Calculated properties

r²SCAN+U+rVV10 run on WBI₂Cl₄ [Pmma, No. 51] finished: calculated least direct gap = 3.23 eV
PBEsol run on antifluorite Na2Se [Fm-3m], -0.5% biaxial strain in the (111) plane finished: lowest optical phonon at the zone centre (negative if imaginary) = 158.5 cm⁻¹, mean lattice thermal conductivity at 300 K = 4.430 W/(m K), lattice thermal conductivity across the c axis at 300 K = 4.449 W/(m K), lattice thermal conductivity along the c axis at 300 K = 4.392 W/(m K), mean lattice thermal conductivity at 300 K with a single isotope of each element = 4.479 W/(m K)
PBE run on Pt3PdGeSi3 [Pm] finished: lattice constant a = 5.699 Å, lattice constant b = 3.616 Å, lattice constant c = 6.084 Å, density = 11.24 g/cm³, mean distance to the nearest neighbour = 2.453 Å, β of the conventional cell = 90.09 °
PBEsol run on Fe₂PtPd [I4/mmm, No. 139], V_Pt× center, cell size N_atoms = 32 finished: density of states within about 0.4 eV of the Fermi level = 0.776 states/eV per atom, spin polarisation near the Fermi level = -53.17 %, net spin moment of the cell = 52.56 μB, largest spin moment on one atom = 2.984 μB
r²SCAN+rVV10 run on Rb₂CdIn₄As [Pmmn, No. 59] finished: density = 5.66 g/cm³, energy above competing phases = 43 meV/atom, cohesive energy = 2.39 eV/atom, states at Fermi level = 0.22 per eV per atom
r2SCAN run on L12 ScAl₃ [Pm3̄m, No. 221], under 2.5 GPa pressure finished: lowest optical phonon at the zone centre (negative if imaginary) = 253.6 cm⁻¹, electron-phonon coupling constant λ = 0.190, electrons' mean free path at 300 K = 24.57 nm
PBEsol run on Zr₂NH [P3m1, No. 156] finished: density = 6.68 g/cm³, states at Fermi level = 0.21 per eV per atom
r2SCAN run on Ru₂AlSi [P4/mmm, No. 123], (1,1) superlattice finished: shear modulus (Hill average) = 135.2 GPa, Young's modulus (Hill average) = 344.2 GPa, Drude plasma energy (mean over directions) = 6.668 eV, Drude plasma energy (in the basal plane) = 6.804 eV, Drude plasma energy (along c) = 6.388 eV, resistivity times mean free path, ρλ (mean over directions) = 9.465 10⁻¹⁶ Ω m²
PBE run on GeO2 [P-3m1] finished: density = 4.24 g/cm³, energy above competing phases = 104 meV/atom, cohesive energy = 4.81 eV/atom [expt.: GeO2 (phase not stated): density 4.25 g/cm³; GeO2 (tetragonal, P42/mnm): cohesive energy 4.9919 eV per atom (0 K)]
HSE06 run on AgSn4Te4I [I4/m] finished: calculated band gap = 0.66 eV
r2SCAN run on Tm2Ir9B6 [P6/mmm] finished: density = 15.25 g/cm³, energy above competing phases = -39 meV/atom, states at Fermi level = 0.19 per eV per atom
HSE06 run on CuHgReO₄ [F4̄3m, No. 216] finished: calculated least direct gap = 3.22 eV
r2SCAN run on ZrNb3 [P4/nmm] finished: formation energy = 0.04 eV/atom
r2SCAN run on Hg₃SnF₆ [C2/m, No. 12] finished: volume = 17.8 Å³/atom
PBEsol run on Sc3In3AlN7 [Cm], +3% biaxial strain in the (001) plane finished: electron effective mass = 0.19 m_e
AM05 run on β-MgPd₃ [Pm3̄m, No. 221] finished: density of states within about 0.2 eV of the Fermi level = 1.002 states/eV per atom